compound, symmetry, method, e-ph coupling constant, mean free path le of conduction electrons at 300 K [nm]
intermetallic HfAgZn2, F-43m, r2SCAN, 0.484, 6.135